Computed values

Within r2SCAN, K2NiF4-type ZrBa2O4 is found to have a √⟨u²⟩ per Cartesian component for Ba at 298 K of 0.087 angstrom, a √⟨u²⟩ per Cartesian component for Zr at 298 K of 0.061 angstrom and a √⟨u²⟩ per Cartesian component for O at 298 K of 0.109 angstrom.
Within r2SCAN+rVV10, K2HI (space group Pnma) is found to have a √⟨u²⟩ per Cartesian component for K at 298 K of 0.177 angstrom, a √⟨u²⟩ per Cartesian component for H at 298 K of 0.210 angstrom and a √⟨u²⟩ per Cartesian component for I at 298 K of 0.171 angstrom.
Within r2SCAN, CdHPO3 (space group R-3) is found to have a √⟨u²⟩ per Cartesian component for Cd at 298 K of 0.098 angstrom, a √⟨u²⟩ per Cartesian component for H at 298 K of 0.168 angstrom, a √⟨u²⟩ per Cartesian component for P at 298 K of 0.089 angstrom and a √⟨u²⟩ per Cartesian component for O at 298 K of 0.114 angstrom.
Within r2SCAN+U, Pt2Fe2O7 (space group Fd-3m) is found to have a √⟨u²⟩ per Cartesian component for Fe at 298 K of 0.081 angstrom, a √⟨u²⟩ per Cartesian component for Pt at 298 K of 0.045 angstrom and a √⟨u²⟩ per Cartesian component for O at 298 K of 0.070 angstrom.
Within r2SCAN, Cu3AsS4 (space group P-43m) is found to have a √⟨u²⟩ per Cartesian component for Cu at 298 K of 0.118 angstrom, a √⟨u²⟩ per Cartesian component for As at 298 K of 0.086 angstrom and a √⟨u²⟩ per Cartesian component for S at 298 K of 0.097 angstrom.
eta-Ni3W3C was studied in r2SCAN, where its √⟨u²⟩ per Cartesian component for W at 298 K equals 0.058 angstrom, its √⟨u²⟩ per Cartesian component for Ni at 298 K equals 0.059 angstrom and its √⟨u²⟩ per Cartesian component for C at 298 K equals 0.067 angstrom.
Cu2Yb (space group Imma) was studied in r2SCAN, where its √⟨u²⟩ per Cartesian component for Yb at 298 K equals 0.092 angstrom and its √⟨u²⟩ per Cartesian component for Cu at 298 K equals 0.102 angstrom.
Ta2SrO6 (space group C2/m) was studied in r2SCAN, where its √⟨u²⟩ per Cartesian component for Sr at 298 K equals 0.093 angstrom, its √⟨u²⟩ per Cartesian component for Ta at 298 K equals 0.064 angstrom and its √⟨u²⟩ per Cartesian component for O at 298 K equals 0.091 angstrom.
Within r2SCAN, fluorite-type PtSn2 (space group Fm-3m) is found to have a √⟨u²⟩ per Cartesian component for Pt at 298 K of 0.093 angstrom and a √⟨u²⟩ per Cartesian component for Sn at 298 K of 0.087 angstrom.
ZnSr2SbN (space group P21/m) was studied in r2SCAN+rVV10, where its √⟨u²⟩ per Cartesian component for Sr at 298 K equals 0.095 angstrom, its √⟨u²⟩ per Cartesian component for Zn at 298 K equals 0.098 angstrom, its √⟨u²⟩ per Cartesian component for Sb at 298 K equals 0.093 angstrom and its √⟨u²⟩ per Cartesian component for N at 298 K equals 0.101 angstrom.
GdOBr (space group P4/nmm) was studied in r2SCAN+rVV10, where its √⟨u²⟩ per Cartesian component for Gd at 298 K equals 0.082 angstrom, its √⟨u²⟩ per Cartesian component for O at 298 K equals 0.087 angstrom and its √⟨u²⟩ per Cartesian component for Br at 298 K equals 0.110 angstrom.
In4GeSb2Te (space group I-42m) was studied in r2SCAN+rVV10, where its √⟨u²⟩ per Cartesian component for In at 298 K equals 0.129 angstrom, its √⟨u²⟩ per Cartesian component for Ge at 298 K equals 0.121 angstrom, its √⟨u²⟩ per Cartesian component for Sb at 298 K equals 0.118 angstrom and its √⟨u²⟩ per Cartesian component for Te at 298 K equals 0.114 angstrom.
Within r2SCAN, BaLa2(Te3O8)(TeO3)2 (space group C2/c) is found to have a √⟨u²⟩ per Cartesian component for Ba at 298 K of 0.118 angstrom, a √⟨u²⟩ per Cartesian component for La at 298 K of 0.085 angstrom, a √⟨u²⟩ per Cartesian component for Te at 298 K of 0.092 angstrom and a √⟨u²⟩ per Cartesian component for O at 298 K of 0.123 angstrom.
Within r2SCAN+rVV10, ScSe3 (space group Cmcm) is found to have a √⟨u²⟩ per Cartesian component for Sc at 298 K of 0.089 angstrom and a √⟨u²⟩ per Cartesian component for Se at 298 K of 0.093 angstrom.
Within r2SCAN, La2N2S (space group C2/c) is found to have a √⟨u²⟩ per Cartesian component for La at 298 K of 0.075 angstrom, a √⟨u²⟩ per Cartesian component for N at 298 K of 0.087 angstrom and a √⟨u²⟩ per Cartesian component for S at 298 K of 0.084 angstrom.
Within r2SCAN, V6Si5 (space group Ibam) is found to have a √⟨u²⟩ per Cartesian component for V at 298 K of 0.060 angstrom and a √⟨u²⟩ per Cartesian component for Si at 298 K of 0.064 angstrom.
Within r2SCAN, MgHfO3 (space group R-3) is found to have a √⟨u²⟩ per Cartesian component for Mg at 298 K of 0.074 angstrom, a √⟨u²⟩ per Cartesian component for Hf at 298 K of 0.059 angstrom and a √⟨u²⟩ per Cartesian component for O at 298 K of 0.072 angstrom.
Ga2SeS2 (space group Imm2) was studied in r2SCAN, where its √⟨u²⟩ per Cartesian component for Ga at 298 K equals 0.102 angstrom, its √⟨u²⟩ per Cartesian component for Se at 298 K equals 0.114 angstrom and its √⟨u²⟩ per Cartesian component for S at 298 K equals 0.100 angstrom.
Within r2SCAN, orthorhombic Ca2Si (space group Pnma) is found to have a √⟨u²⟩ per Cartesian component for Ca at 298 K of 0.117 angstrom and a √⟨u²⟩ per Cartesian component for Si at 298 K of 0.107 angstrom.
Within r2SCAN+rVV10, In6Se7 (space group P21/m) is found to have a √⟨u²⟩ per Cartesian component for In at 298 K of 0.137 angstrom and a √⟨u²⟩ per Cartesian component for Se at 298 K of 0.116 angstrom.
Within r2SCAN, AuRhO2 (space group P63/mmc) is found to have a √⟨u²⟩ per Cartesian component for Au at 298 K of 0.078 angstrom, a √⟨u²⟩ per Cartesian component for Rh at 298 K of 0.055 angstrom and a √⟨u²⟩ per Cartesian component for O at 298 K of 0.069 angstrom.
Within r2SCAN, MgSrAsF (space group P4/nmm) is found to have a √⟨u²⟩ per Cartesian component for Sr at 298 K of 0.100 angstrom, a √⟨u²⟩ per Cartesian component for Mg at 298 K of 0.096 angstrom, a √⟨u²⟩ per Cartesian component for As at 298 K of 0.091 angstrom and a √⟨u²⟩ per Cartesian component for F at 298 K of 0.106 angstrom.
ThCrS3 (space group Pnma) was studied in r2SCAN, where its √⟨u²⟩ per Cartesian component for Cr at 298 K equals 0.109 angstrom, its √⟨u²⟩ per Cartesian component for Th at 298 K equals 0.084 angstrom and its √⟨u²⟩ per Cartesian component for S at 298 K equals 0.090 angstrom.
Within r2SCAN+rVV10, InLaCa2Te4 (space group P2/m) is found to have a √⟨u²⟩ per Cartesian component for Ca at 298 K of 0.119 angstrom, a √⟨u²⟩ per Cartesian component for La at 298 K of 0.106 angstrom, a √⟨u²⟩ per Cartesian component for In at 298 K of 0.136 angstrom and a √⟨u²⟩ per Cartesian component for Te at 298 K of 0.112 angstrom.